amorphous HfAl2O5, Ir on Al's site, mean over sites by HSE06 (remark: this method missed its lab check; a learned potential made the glass) -> vertical trap level above the valence band edge for q = +2 → +1 2.64 eV, unrelaxed charge transition level, energy below E$_{CBM}$, +2 → +1 in the +2 geometry 3.09 eV, vertical trap level above the valence band edge for q = +1 → +2 0.20 eV, unrelaxed charge transition level, energy below E$_{CBM}$, +1 → +2 in the +1 geometry 5.53 eV, vertical trap level above the valence band edge for q = +1 → 0 3.32 eV, unrelaxed charge transition level, energy below E$_{CBM}$, +1 → 0 in the +1 geometry 2.41 eV
KCaPuF$_6$ (space group #163) by r2SCAN+U -> calculated min. direct gap 2.16 eV, calculated E$_g$ (with SOC) 2.06 eV
PdNiGeSi (space group Pmn21), (100) surface, 5.0 Å film by r2SCAN -> avg. NN distance r$_{NN}$ 2.318 Å, slab thickness d between the centres of the outermost atoms 3.368 Å, minimum distance between any two atoms 2.236 Å
C36 NbZn$_2$ by r2SCAN -> dimensionless electron–phonon coupling (EPC) strength λ 0.20, relative contribution of the three lowest phonon branches to λ 4 %, superconducting transition temperature 0.00 K, superconducting critical temperature T$_c$ (anisotropic calculation) 0.00 K, phonon-enhanced Sommerfeld coefficient 2.2 mJ/(K² mol of formula units), sum of the spin-up and spin-down DOS at the Fermi energy 0.26 per eV per atom
Zr$_2$PdSb$_3$ (001) (space group #115), Sb termination above Zr by r2SCAN -> surface energy σ 0.77 J/m2
TlSnVF6 (space group P1), 119Sn Mössbauer spectrum by r2SCAN -> isomer shift at Sn nuclei (CaSnO$_3$ or SnO$_2$ standard) 3.78 mm/s, tin quadrupole splitting Δ 1.32 mm/s, electric field gradient (EFG) V$_{zz}$ at tin nuclei -15.6 ×10²¹ V/m², (V$_{xx}$ − V$_{yy}$)/V$_{zz}$ at the Sn site 0.38
UFeGa$_5$ (space group #123) by r2SCAN -> magnetic moment per atom 0.00 μB/atom
SnPt2S2Se4 (space group C2/m), neutral Pt-on-S antisite, 27-atom cell by HSE06 -> calculated largest gap near E$_F$ 1.276 eV, calculated energy gap between occupied and unoccupied states 1.276 eV
Cs$_3$La$_2$AcSe$_6$ (space group #12) by r2SCAN+rVV10 -> Ac 5f orbital occupancy per atom 0.5, VBM-referenced center of mass of the occupied Ac 5f partial DOS -1.94 eV, Se 4p orbital occupancy per atom 4.9, VBM-referenced center of mass of the occupied Se 4p partial DOS -0.93 eV
P6$_3$/m Ba$_4$Ta$_2$O$_9$ (0001)/F$\bar{4}$3m gallium nitride (111)A interface by r2SCAN+rVV10 -> interfacial work of separation 1.34 J/m2, minimum atom–atom distance between film and substrate 2.06 Å, interface dipole Δ -3.54 eV
Fe$_2$Co$_2$NiAl$_5$ (11$\bar{2}$0) (space group #166) by RPBE -> DFT-RPBE adsorption energy E$_{ad}$ of molecularly adsorbed N$_2$ -0.81 eV
TiNb2Mn4Zn (space group P4/mmm) by r2SCAN -> magnetic moment per atom 0.00 μB/atom